crystal, space group, theory, result
cubic TlB2F7, "Pa-3, cubic", "an optimally tuned hybrid (PBE-based, with a spin-orbit correction)", theoretical lowest direct band gap minus fundamental band gap from the optimally tuned hybrid 0.00 eV
CaTiN2, Pmmn, an optimally tuned hybrid (PBE-based), theoretical lowest direct band gap minus fundamental band gap from the optimally tuned hybrid 0.00 eV; tuned percentage of short-range HF exchange 17.0 %; position variance ⟨r²⟩ − ⟨r⟩² of the tuning Wannier function 1.75 Å²
Ba3In2O5Cl2, I213, "an optimally tuned hybrid (PBE-based, with a spin-orbit correction)", theoretical lowest direct band gap minus fundamental band gap from the optimally tuned hybrid 0.00 eV
rhombohedral PaYO4, "R-3m, rhombohedral", "an optimally tuned hybrid (PBE-based, with a spin-orbit correction)", theoretical lowest direct band gap minus fundamental band gap from the optimally tuned hybrid 0.00 eV